DFT results

Calculations on ZrSnO₄ (space group Cmmm, No. 65) (temperature: 300, mass of: Sn, mass: 91.2) with Boltzmann equation in PET-MAD, on a structure that the potential relaxed and DFT didn't, with Sn's mass set to 91.2 yield a mean phonon thermal conductivity at 300 K from ML-potential Boltzmann transport with mass substitution on one element of 29.68 W m-1 K-1, a largest principal value of the MLIP-BTE lattice thermal conductivity tensor at 300 K after mass substitution on one element of 40.46 W m-1 K-1, a lowest directional κ_L at 300 K from the phonon Boltzmann transport equation using a machine-learning interatomic potential, with one element's mass modified of 22.56 W m-1 K-1, a ratio of maximum to minimum directional lattice thermal conductivity at 300 K from the Boltzmann transport equation with a machine learning potential and a modified atomic mass for one element of 1.79, a mean lattice thermal conductivity κ_l at 300 K from Boltzmann transport using an ML potential, with all elements monoisotopic and one assigned a different mass of 30.48 W m-1 K-1 and a phonon ⟨Γ/ω⟩ at 300 K (MLIP, BTE, modified mass for one element) of 1.23 %.